Computed values

DFT-r2SCAN predicts that SrZnSn [P6₃/mmc] has an rms vibrational amplitude of strontium in the c direction at 298 K of 0.109 angstrom, a root-mean-square displacement of strontium perpendicular to the c axis at 298 K of 0.108 angstrom, an rms vibrational amplitude of zinc in the c direction at 298 K of 0.145 angstrom, a root-mean-square displacement of zinc perpendicular to the c axis at 298 K of 0.095 angstrom, an rms vibrational amplitude of tin in the c direction at 298 K of 0.124 angstrom and a root-mean-square displacement of tin perpendicular to the c axis at 298 K of 0.086 angstrom.
DFT-r2SCAN gives LiPd6Te [Fm-3m] a mass per unit volume of 10.35 g/cm3, a decomposition energy ΔE_d (compound minus competing phases) of 75 meV per atom, a cohesion energy of 3.79 eV per atom and a density of states at the Fermi level of 0.88 per eV per atom.
DFT-r2SCAN predicts that CrNi₆Sn [P4/mmm] has a single-crystal elastic constant C11 of 266 GPa, a single-crystal elastic constant C12 of 153 GPa, a single-crystal elastic constant C13 of 155 GPa, a single-crystal elastic constant C33 of 257 GPa, a single-crystal elastic constant C44 of 117 GPa and a single-crystal elastic constant C66 of 123 GPa.
DFT-r2SCAN predicts that AgZnIn₁₀S₁₆ [P4̄m2] (remark: metallic, and in good metals electrons carry most of the heat) has a Pugh's ratio B/G of 3.33, a v_l of 4.51 km s⁻¹, a shear-wave speed c_s of 2.09 km s⁻¹, a v_m of 2.35 km s⁻¹, a Debye temperature of 246 K and a minimum lattice thermal conductivity of 0.60 W/(m·K).
r²SCAN+rVV10 predicts that K6IBr3Cl2 [C2/m] has a hole effective mass m_h* at 12° from the (001) normal of 1.7 m_e, a hole effective mass m_h* at 12° from [100] of 6.6 m_e and an effective hole mass parallel to b of 8.1 m_e.
r²SCAN with HSE06's shift predicts that non-crystalline Ge₂₁As₂₃Te₅₆ (at.%) (remark: a learned potential made the glass) has an index of refraction at 1550 nm of 4.390.
r²SCAN+rVV10 with HSE06 band edges predicts that I4/mmm Bi2O2Se(112) on P42/m La2Pd2O5(100) has a band offset VBM(Bi₂O₂Se) − VBM(La₂Pd₂O₅) of 0.657 eV and a band offset CBM(Bi₂O₂Se) − CBM(La₂Pd₂O₅) of -1.26 eV.
DFT-r2SCAN predicts that Nb₃InSn [P2₁/m] has a 4d-projected local density of states at the Fermi level per eV per niobium atom of 0.67, a 5s-projected local density of states at the Fermi level per eV per indium atom of 0.013, a 5p-projected local density of states at the Fermi level per eV per indium atom of 0.12, a 5s-projected local density of states at the Fermi level per eV per tin atom of 0.013 and a 5p-projected local density of states at the Fermi level per eV per tin atom of 0.13.
DFT-r2SCAN gives Ba2FeSe3 [Pnma] a T_ord (mean field) of 116 K and a Weiss temperature θ_W of -145 K.
r²SCAN+rVV10 with HSE06 band edges predicts that 1L SnSe₂ contacted by Ti₂CCl₂ (remark: this method failed a lab check: a barrier's change between two contacts, against spectra) has an electron injection barrier of 0.202 eV and a hole injection barrier of 1.23 eV.
DFT-r2SCAN gives Ag₃In₅ [P6₃/mcm] a density of electronic states at ε_F of 0.30 per eV per atom.
DFT-r2SCAN gives Ta₂TiSi₃C₆ [P3m1] (biaxially strained by +3% in the (112̄0) plane) a lattice strain Δd/d_0 of the (112̄0) planes of -1.518 %.
r²SCAN+rVV10 gives BaTm₂S₄ [Pnma] a single-crystal elastic constant C44 of 45.6 GPa, a single-crystal elastic constant C55 of 33.4 GPa and a single-crystal elastic constant C66 of 39.2 GPa.
DFT-r2SCAN gives Sc₆MgHf [P4/mmm] a slope of ln(magnetic moment) vs. ln(volume) of 1.18 and a bulk modulus of elasticity of 56.9 GPa.
DFT-r2SCAN predicts that Fe3Sn7 [Im-3m] has a Fe-site V_zz of -1.62 ×10²¹ V/m² and an EFG asymmetry (Fe) of 0.00.
DFT-r2SCAN gives BaPdSn₄ [Cmcm] a Sn 5p electron count per atom (filled states) of 2.7 and an occupied Sn 5p band center relative to the Fermi level of -2.92 eV.